We ran r2SCAN+D3(BJ)-ATM on tetragonal Ge$_4$ScV$_4$Zr$_3$ (space group I4mm) and found that its cell volume V (24 atoms) is 400.4 Å³ and its volume per atom is 16.68 Å³.